Simulation summary

With PBEsol, we obtain for a BaMnF<sub>4</sub>(010) slab (Cmc2<sub>1</sub>, orthorhombic) (film thickness 7.5 Å) (remark: not the ground state) a magnetic moment per atom of 0.83 Bohr magnetons per atom.
With r2SCAN, we obtain for Ba<sub>2</sub>Gd(BO<sub>3</sub>)<sub>2</sub>Cl (P2<sub>1</sub>/m, monoclinic) an energy above the convex hull of 0.0 meV per atom, a cohesive energy per atom of 6.40 eV per atom and a mass per unit volume of 4.96 g/cm^3.
With r2SCAN, we obtain for WCoPt<sub>2</sub> (I4/mmm, tetragonal) a tungsten 5d density of states at the Fermi energy per eV per tungsten atom of 1.46, a cobalt 3d density of states at the Fermi energy per eV per cobalt atom of 0.70 and a platinum 5d density of states at the Fermi energy per eV per platinum atom of 0.42.
With r2SCAN, we obtain for an YTaOsPtSb<sub>2</sub>(100) slab (Pmn2<sub>1</sub>, orthorhombic) a surface energy γ of 1.61 J m⁻².
Calculations on MgHfIrPt (I-4m2, tetragonal) with r2SCAN yield a mean atoms-in-molecules (AIM) basin volume for Mg of 5.1 Å^3, a mean atoms-in-molecules (AIM) basin volume for Hf of 12.3 Å^3, a mean atoms-in-molecules (AIM) basin volume for Ir of 24.3 Å^3 and a mean atoms-in-molecules (AIM) basin volume for Pt of 23.8 Å^3.
With r²SCAN+rVV10, we obtain for Sc<sub>3</sub>AlTe<sub>6</sub> (Cmc2<sub>1</sub>, orthorhombic) an EFG V<sub>zz</sub> (Al) of 0.90 ×10²¹ V/m², an asymmetry parameter of the electric field gradient at Al of 0.85, a magnitude of the Al quadrupole coupling constant of 3.18 MHz and a highest pure quadrupole resonance frequency of aluminum of 0.861 MHz.
With r²SCAN+SOC, we obtain for conduction electrons in ZnPd<sub>2</sub>PtO<sub>6</sub> (Cmmm, orthorhombic) (remark: The undoped crystal's own electrons and holes change the coefficient by 10 μV/K or more up to 10²⁰ per cm³ at 300 K, up to 10²¹ at 600 K and up to 10²¹ at 900 K, and the second set's often at heavier doping and lower temperature too. Those values, of which some even have their sign reversed, hang on the overlap, and on giving electrons and holes the same relaxation time. r2SCAN can close a real gap) a S at carrier concentration 1e+18 cm⁻³ and T = 900 K of 69 μV/K, a S at carrier concentration 1e+19 cm⁻³ and T = 900 K of 68 μV/K, a S at carrier concentration 1e+20 cm⁻³ and T = 900 K of 59 μV/K and a S at carrier concentration 1e+21 cm⁻³ and T = 900 K of -38 μV/K.
Calculations on YBO<sub>3</sub> (P2<sub>1</sub>/m, monoclinic) (constrained to the LaBO<sub>3</sub> lattice) with r²SCANh yield a calculated electronic band gap of 5.57 eV.